Calculated properties

- trigonal Pb<sub>2</sub>Bi<sub>2</sub>Se<sub>5</sub> (P-3m1, trigonal), orbitals: Bi Pb Se: r2SCAN+rVV10 calculated excess of a free layer's least direct gap over its band gap 0.09 eV, depth of a free layer's highest filled level below the vacuum's 5.97 eV, step in the vacuum level across a free layer 0.00 eV, calculated excess of a free layer's band gap over the crystal's 0.28 eV, net moment of a free layer 0 μB per nm²